Computed values

Calculations on In on Zn's site in ZnPdF6 (space group R-3) with HSE06 (remark: further charges may be stable) yield a charge-state transition level (+/0) referenced to the VBM of 2.85 eV and a charge-state transition level (+/0) under the CBM of 1.02 eV.
Calculations on S on N's site in Hf3O3N2 (space group Cm) (site 2a at 0.82 0 0.06) with r2SCAN with HSE06 band edges yield a charge-state transition level (+/0) referenced to the VBM of 3.80 eV, a charge-state transition level (+/0) under the CBM of 0.75 eV, a charge-state transition level (0/-) referenced to the VBM of 3.96 eV and a charge-state transition level (-/2-) referenced to the VBM of 4.19 eV.
Calculations on interstitial hydrogen in hexagonal zinc sulfide with r2SCAN with HSE06 band edges yield a charge-state transition level (+/-) referenced to the VBM of 2.15 eV and a charge-state transition level (+/-) under the CBM of 1.29 eV.
Calculations on a missing phosphorus atom in SnBeP2 (space group I-42d) with DD-RSH-CAM yield a charge-state transition level (+/0) referenced to the VBM of 0.76 eV, a charge-state transition level (+/0) under the CBM of 0.94 eV, a charge-state transition level (0/-) referenced to the VBM of 1.20 eV and a charge-state transition level (0/-) under the CBM of 0.49 eV.
With r2SCAN with HSE06 band edges, we obtain for manganese on the antimony site in YSr2SbO6 (space group P21/c) a charge-state transition level (0/-) referenced to the VBM of 1.26 eV, a charge-state transition level (0/-) under the CBM of 4.51 eV, a charge-state transition level (-/2-) referenced to the VBM of 4.27 eV, a charge-state transition level (-/2-) under the CBM of 1.50 eV, a charge-state transition level (2-/3-) referenced to the VBM of 4.98 eV and a charge-state transition level (2-/3-) under the CBM of 0.79 eV.
With HSE06, we obtain for a missing selenium atom in Ga2Mg2SeS4 (space group P-3m1) (remark: further charges may be stable) a charge-state transition level (2+/+) referenced to the VBM of 1.20 eV, a charge-state transition level (2+/+) under the CBM of 0.14 eV, a charge-state transition level (+/0) referenced to the VBM of 1.31 eV and a charge-state transition level (+/0) under the CBM of 0.03 eV.
Calculations on a complex of sulfur on a lattice site and nitrogen on a lattice site in diamond (carbon) with r2SCAN (remark: N_C–S_C(-1) has rearranged away from the named sites; N_C–S_C(-2) has rearranged away from the named sites; at or just beyond a band edge in HSE06) yield a charge-state transition level (-/2-) referenced to the VBM of 4.64 eV.
With r2SCAN with HSE06 band edges, we obtain for V on Be's site in Be2Si2AsP3 (space group C2) (remark: further charges may be stable) a charge-state transition level (+/0) referenced to the VBM of 1.21 eV and a charge-state transition level (+/0) under the CBM of 0.47 eV.
Calculations on interstitial hydrogen in HgCuAgSiSe4 (space group I-4) with HSE06 yield a charge-state transition level (+/0) referenced to the VBM of 0.85 eV and a charge-state transition level (+/0) under the CBM of 0.00 eV.
With r2SCAN with HSE06 band edges, we obtain for Mg vacancy in MgCd3O4 (space group P-43m) (remark: further charges may be stable) a charge-state transition level (3+/2+) referenced to the VBM of 0.42 eV, a charge-state transition level (3+/2+) under the CBM of 1.41 eV, a charge-state transition level (2+/+) referenced to the VBM of 0.89 eV, a charge-state transition level (2+/+) under the CBM of 0.94 eV, a charge-state transition level (+/2-) referenced to the VBM of 1.15 eV and a charge-state transition level (+/2-) under the CBM of 0.68 eV.
With PBE0, we obtain for a complex of sulfur on the nitrogen site and sulfur on the nitrogen site in wurtzite aluminum nitride a charge-state transition level (2+/+) referenced to the VBM of 5.16 eV, a charge-state transition level (+/0) referenced to the VBM of 5.46 eV and a charge-state transition level (0/-) referenced to the VBM of 5.95 eV.
With r2SCAN+rVV10 with HSE06 band edges, we obtain for fluorine on the oxygen site in Cd(CH4N2S)2(SCN)2·2H2O (space group P-1) a charge-state transition level (+/-) referenced to the VBM of 2.34 eV and a charge-state transition level (+/-) under the CBM of 2.39 eV.
Calculations on a complex of silicon on the lanthanum site and nitrogen on the oxygen site in hexagonal lanthanum oxide (space group P-3m1) with HSE06 (remark: N_O–Si_La(+5) may not be converged) yield a charge-state transition level (5+/3+) referenced to the VBM of 1.73 eV and a charge-state transition level (5+/3+) under the CBM of 3.58 eV.
Calculations on nickel on the zinc site in BeZn3Se4 (space group P-43m) with HSE06 yield a charge-state transition level (0/-) referenced to the VBM of 1.85 eV and a charge-state transition level (0/-) under the CBM of 1.13 eV.
Calculations on N on Te's site in Ga2GeTe (space group I-42d) with HSE06 yield a charge-state transition level (0/-) referenced to the VBM of 0.01 eV and a charge-state transition level (0/-) under the CBM of 1.12 eV.
Calculations on P on C's site next to interstitial F in 4H-SiC (space group P63mc) with HSE06 (remark: P_C–F_i(+2) is lower with its parts further apart) yield a charge-state transition level (2+/0) referenced to the VBM of 0.29 eV and a charge-state transition level (2+/0) under the CBM of 2.85 eV.